- CrPd4(001) surface in #87, 3.9 Å slab: PBEsol+DMFT (remark: not the ground state) largest lasting moment of a d shell in the paramagnet 4.481 μB, largest instantaneous moment of a d shell 4.548 μB
- Sc3Ni2Ag3 in #189: PBEsol+DMFT largest lasting moment of a d shell in the paramagnet 0.021 μB, largest instantaneous moment of a d shell 0.985 μB, mass enhancement of the quasiparticles 1.039